Simulation summary

Calculations on RbLaAl2As2 (Pm) with GGA-PBE yield a conventional cell volume of 201.2 Å³, a number of formula units Z of 1 and a volume per atom of 33.53 Å³.